Computed values

Ru4RhAl5, (110) film, about 9 Å thick ({310} on the underlying cubic axes), with In for the outermost Al / HSE12s+SOC / computed band gap 0.00 eV
MoO(PO4) [Cc], temp. 300 K / r²SCAN+U / median speed of the phonons responsible for heat conduction along the easiest heat-flow direction 3.0 km/s / median relaxation time τ of the heat carriers in the direction of maximum thermal conductivity 12 ps
C4H8I4Sn [P-421c] / DD-r²SCANH / computed band gap 5.59 eV
Cs3Sr2CaCl9 [P-3m1] / r²SCAN+rVV10 / energy above the convex hull 24 meV atom⁻¹ / cohesive energy 4.03 eV atom⁻¹ / mass density 3.05 g/cm3
Y2RuGe2 [C2/m] / DFT-r2SCAN / spin polarization P of the electric current (P < 0 for minority spin) 29 % / smallest unscreened plasma frequency for any polarisation direction 1.65 eV / maximum directional plasma frequency ωp,max 2.24 eV / ρ × λ 35.1 10⁻¹⁶ Ω m² / ρ0λ along the optimal transport axis 27.0 10⁻¹⁶ Ω m² / worst-axis ρλ product 49.0 10⁻¹⁶ Ω m²
CaTiSiO5 [C2/c] / DFT-r2SCAN / slope of Eg versus pressure 23.7 meV/GPa / computed band gap volume deformation potential -3.11 eV / computed logarithmic volume derivative of the minimum direct bandgap -2.26 eV / modulus of hydrostatic compression 132 GPa [experimental value: bulk modulus 131.4 GPa (titanite structure, A2/a, isothermal, high-pressure phase, fit to data above 3.6 GPa, K' fixed at 4, high-pressure X-ray diffraction)]
PoCl [C2/m] / r²SCAN+rVV10 / mean Bader charge on polonium atoms 0.59 e / mean Bader charge on chlorine atoms -0.59 e
ordered CoIn0.125Ga0.125Al0.75 [Fmmm] / AM05 (remark: doubtful: it includes the strain energy of another functional's geometry) / ΔH_mix relative to Co4GaAl3 (Pmmm) and Co4InAl3 (Pmmm) 9.324 meV atom⁻¹
HfZr2Pt2 [P4/mbm] / DFT-r2SCAN / lightness in the CIE L*a*b* color space 80 / colour parameter a* -1 / CIELAB b* (+ yellow, − blue) 10 / chroma in the CIE L*a*b* colour space 10
K3RhCl6 [P21/c] / DFT-HSE06 / computed smallest direct gap 3.42 eV / computed electronic band gap Eg with SOC included 3.35 eV
Ni5GeO4(BO3)2 [Pmc21] / r²SCAN+U / shear modulus G 79 GPa / elastic modulus 206 GPa
Ti2GeN [P63/mmc], (20-21) face / DFT-r2SCAN / surface energy 1.63 J m⁻²
ScTaO4 [Pnc2], interstitial H / DFT-HSE06 / E(1+/1-) - E_VBM 4.70 eV / E_CBM - E(1+/1-) 0.54 eV
C14H8N6O4Pb [P21212] / r²SCAN+rVV10 / second-order elastic constant C11 52.5 GPa / second-order elastic constant C12 42.5 GPa / second-order elastic constant C13 18.0 GPa / second-order elastic constant C22 93.3 GPa / second-order elastic constant C23 20.6 GPa / second-order elastic constant C33 25.9 GPa
MnNiGe [P63/mmc], spins 90° spiral / WC / maximum spin magnetic moment on a single atom 2.819 μB
Zr4As3 [I-43d] / DFT-r2SCAN / spectral reflectance R(λ) at 450 nm 39 % / spectral reflectance R(λ) at 550 nm 51 % / spectral reflectance R(λ) at 633 nm 55 % / spectral reflectance R(λ) at 650 nm 56 %